Simulation summary

Y2Ni2In (P4/mbm, no. 127) / r²SCAN / electric field gradient Vzz at Y 4.07 ×10²¹ V/m² / η of the EFG at Y 0.02 / electric field gradient Vzz at Ni 6.50 ×10²¹ V/m² / η of the EFG at Ni 0.07 / absolute value of eQV_zz/h at the nickel nucleus 25.5 MHz / highest zero-field quadrupole resonance frequency of the Ni nuclei 12.7 MHz
Cu3Ag (P21/m) / r²SCAN / electric field gradient Vzz at Ag -1.08 ×10²¹ V/m² / η of the EFG at Ag 0.39
CsLa2AgS4 (Cmcm, no. 63) / r2SCAN+rVV10 / electric field gradient Vzz at Cs -2.74 ×10²¹ V/m² / η of the EFG at Cs 0.29 / absolute value of eQV_zz/h at the cesium nucleus 0.227 MHz / highest zero-field quadrupole resonance frequency of the Cs nuclei 0.048 MHz / electric field gradient Vzz at Ag -3.92 ×10²¹ V/m² / η of the EFG at Ag 0.00
ZrMoMn4 (F-43m, no. 216) / r²SCAN / electric field gradient Vzz at Zr 2.48 ×10²¹ V/m² / η of the EFG at Zr 0.63 / absolute value of eQV_zz/h at the zirconium nucleus 10.5 MHz / highest zero-field quadrupole resonance frequency of the Zr nuclei 2.96 MHz / electric field gradient Vzz at Mo -1.24 ×10²¹ V/m² / η of the EFG at Mo 0.63
BaYBO4 (P21/m, no. 11) / r²SCAN / electric field gradient Vzz at Ba 13.9 ×10²¹ V/m² / η of the EFG at Ba 0.74 / absolute value of eQV_zz/h at the barium nucleus 79.3 MHz / highest zero-field quadrupole resonance frequency of the Ba nuclei 43.1 MHz / electric field gradient Vzz at Y 8.11 ×10²¹ V/m² / η of the EFG at Y 0.72
CaHfNi2 (P4/mmm, no. 123) / r²SCAN / electric field gradient Vzz at Ca -3.52 ×10²¹ V/m² / η of the EFG at Ca 0.00 / absolute value of eQV_zz/h at the calcium nucleus 3.48 MHz / highest zero-field quadrupole resonance frequency of the Ca nuclei 0.745 MHz / electric field gradient Vzz at Hf 18.2 ×10²¹ V/m² / η of the EFG at Hf 0.00
NaInO2 (R-3m, no. 166) / r²SCAN / electric field gradient Vzz at Na -0.41 ×10²¹ V/m² / η of the EFG at Na 0.00 / absolute value of eQV_zz/h at the sodium nucleus 1.03 MHz / highest zero-field quadrupole resonance frequency of the Na nuclei 0.516 MHz / electric field gradient Vzz at In 4.50 ×10²¹ V/m² / η of the EFG at In 0.00
La2Ru2Zn2C (C2/m, no. 12) / r²SCAN / electric field gradient Vzz at C -2.87 ×10²¹ V/m² / η of the EFG at C 0.33
Cr2O3 (Ia-3) / r2SCAN+U / electric field gradient Vzz at O -2.74 ×10²¹ V/m² / η of the EFG at O 0.12 / absolute value of eQV_zz/h at the oxygen nucleus 1.70 MHz / highest zero-field quadrupole resonance frequency of the O nuclei 0.508 MHz
Ti2TaW (Imma, no. 74) / r²SCAN / electric field gradient Vzz at Ta 5.02 ×10²¹ V/m² / η of the EFG at Ta 0.99 / absolute value of eQV_zz/h at the tantalum nucleus 385 MHz / highest zero-field quadrupole resonance frequency of the Ta nuclei 73.8 MHz / electric field gradient Vzz at W -5.01 ×10²¹ V/m² / η of the EFG at W 0.03
Ti8Mo2Ir (C2/m, no. 12) / r²SCAN / electric field gradient Vzz at Mo 10.6 ×10²¹ V/m² / η of the EFG at Mo 0.27 / absolute value of eQV_zz/h at the molybdenum nucleus 5.64 MHz / highest zero-field quadrupole resonance frequency of the Mo nuclei 1.67 MHz
Ca2Mg(BO3)2 (C2/m, no. 12) / r²SCAN / electric field gradient Vzz at Ca 0.81 ×10²¹ V/m² / η of the EFG at Ca 0.76 / absolute value of eQV_zz/h at the calcium nucleus 0.796 MHz / highest zero-field quadrupole resonance frequency of the Ca nuclei 0.160 MHz / electric field gradient Vzz at Mg -0.88 ×10²¹ V/m² / η of the EFG at Mg 0.59
Ba2MnInTe5 (Cmc21) / r2SCAN+rVV10 / electric field gradient Vzz at Mn 2.03 ×10²¹ V/m² / η of the EFG at Mn 0.71 / absolute value of eQV_zz/h at the manganese nucleus 16.2 MHz / highest zero-field quadrupole resonance frequency of the Mn nuclei 4.51 MHz / electric field gradient Vzz at In 8.71 ×10²¹ V/m² / η of the EFG at In 0.37
EuMg2Cu9 (P63/mmc) / r²SCAN / electric field gradient Vzz at Eu 5.86 ×10²¹ V/m² / η of the EFG at Eu 0.00 / absolute value of eQV_zz/h at the europium nucleus 128 MHz / highest zero-field quadrupole resonance frequency of the Eu nuclei 38.4 MHz / electric field gradient Vzz at Mg 0.08 ×10²¹ V/m² / η of the EFG at Mg 0.00
Sr2PdAu3Zn4 (P-4m2, no. 115) / r²SCAN / electric field gradient Vzz at Sr 0.40 ×10²¹ V/m² / η of the EFG at Sr 0.37 / absolute value of eQV_zz/h at the strontium nucleus 2.91 MHz / highest zero-field quadrupole resonance frequency of the Sr nuclei 0.480 MHz / electric field gradient Vzz at Pd 6.45 ×10²¹ V/m² / η of the EFG at Pd 0.00
La2Ru3Sn5 (Ibam, no. 72) / r²SCAN / electric field gradient Vzz at La 6.03 ×10²¹ V/m² / η of the EFG at La 0.44 / absolute value of eQV_zz/h at the lanthanum nucleus 30.0 MHz / highest zero-field quadrupole resonance frequency of the La nuclei 6.31 MHz